Within DFT-r2SCAN, the (110) surface of HfTa3Ga2 [Fmm2] is found to have a r²SCAN adsorption energy of H of -1.16 eV, a r²SCAN adsorption energy of N of -2.31 eV and a r2SCAN adsorption energy of H relative to that of N of 1.152 eV. Within DFT-r2SCAN, the (001) facet of Ba₄La₁₂Ni₁₆Sb₃Sn₂₉ [Cmm2, #35] (slab: large) is found to have a r²SCAN adsorption energy of H of -0.21 eV, a DFT-r2SCAN CO adsorption energy of -0.35 eV and an E_ads(H) − E_ads(CO) (r²SCAN) of 0.15 eV. Within DFT-r2SCAN, the (100) facet of Li₃Mo₁₅Se₁₉ [P2₁/m, #11] is found to have a r²SCAN adsorption energy of H of 0.13 eV.